First-principles data

We ran r2SCAN meta-GGA on monoclinic V5TaC3 (C2/m) and found that its permittivity at 633 nm (ε1) is 2.9 and its permittivity at 633 nm (ε2) is 21. When orthorhombic ZnRh2Sc2 (Immm) is calculated with r2SCAN meta-GGA, the permittivity at 633 nm (ε1) is 4.8 and the permittivity at 633 nm (ε2) is 16. We ran r2SCAN meta-GGA on Ca4IrZn3 (Pmm2) and found that its permittivity at 633 nm (ε1) is -6.1 and its permittivity at 633 nm (ε2) is 12. When Cu3Ag (P21/m) is calculated with r2SCAN meta-GGA, the permittivity at 633 nm (ε1) is -11 and the permittivity at 633 nm (ε2) is 6.3. We ran r2SCAN meta-GGA on tetragonal Pt14PdMo (P4/mmm) and found that its permittivity at 633 nm (ε1) is -25 and its permittivity at 633 nm (ε2) is 26. When Y6Pd2Ag (Immm) is calculated with r2SCAN meta-GGA, the permittivity at 633 nm (ε1) is -3.8 and the permittivity at 633 nm (ε2) is 18. When rhombohedral ZnAuPdLa (R3m) is calculated with r2SCAN meta-GGA, the permittivity at 633 nm (ε1) is -8.1 and the permittivity at 633 nm (ε2) is 11. When rhombohedral BiYLaAs (R3m) is calculated with r2SCAN+rVV10, the permittivity at 633 nm (ε1) is 7.6 and the permittivity at 633 nm (ε2) is 9.1.